Calculated properties

Calculations on InPtMgCa [Cmc21] with DFT (r2SCAN) yield an elastic stiffness constant C44 of 30.1 GPa, an elastic stiffness constant C55 of 53.7 GPa and an elastic stiffness constant C66 of 33.9 GPa.
With r²SCAN+U, we obtain for Cr4O3F9 [P1] an elastic stiffness constant C44 of 84.9 GPa, an elastic stiffness constant C55 of 83.3 GPa, an elastic stiffness constant C66 of 56.7 GPa, an elastic stiffness constant C14 of -46.0 GPa, an elastic stiffness constant C15 of -1.2 GPa and an elastic stiffness constant C16 of 0.3 GPa.
Calculations on GaPtDy [Pnma] with DFT (r2SCAN) yield an elastic stiffness constant C11 of 155 GPa, an elastic stiffness constant C12 of 89.3 GPa, an elastic stiffness constant C13 of 94.0 GPa, an elastic stiffness constant C22 of 206 GPa, an elastic stiffness constant C23 of 112 GPa and an elastic stiffness constant C33 of 189 GPa.
Calculations on AgGaO5S [C2/c] with DFT (r2SCAN) yield an elastic stiffness constant C11 of 104 GPa, an elastic stiffness constant C12 of 58.2 GPa, an elastic stiffness constant C13 of 54.5 GPa, an elastic stiffness constant C22 of 200 GPa, an elastic stiffness constant C23 of 85.6 GPa and an elastic stiffness constant C33 of 213 GPa.
Calculations on Pt3PdRh4 [C2/m] with DFT (r2SCAN) yield an elastic stiffness constant C44 of 119 GPa, an elastic stiffness constant C55 of 97.0 GPa, an elastic stiffness constant C66 of 131 GPa, an elastic stiffness constant C15 of -38.9 GPa and an elastic stiffness constant C35 of 20.9 GPa.
Calculations on Na2Ca(SO4)2 [C2/c] with DFT (r2SCAN) yield an elastic stiffness constant C44 of 36.6 GPa, an elastic stiffness constant C55 of 22.7 GPa, an elastic stiffness constant C66 of 42.1 GPa, an elastic stiffness constant C15 of 7.6 GPa, an elastic stiffness constant C25 of 0.7 GPa and an elastic stiffness constant C35 of 3.6 GPa.
With DFT (r2SCAN), we obtain for SrIn [Fdd2] an elastic stiffness constant C44 of 11.2 GPa, an elastic stiffness constant C55 of 30.6 GPa and an elastic stiffness constant C66 of 25.1 GPa.
Calculations on PtY4S2 [Cmcm] with DFT (r2SCAN) yield an elastic stiffness constant C44 of 36.9 GPa, an elastic stiffness constant C55 of 46.0 GPa and an elastic stiffness constant C66 of 59.9 GPa.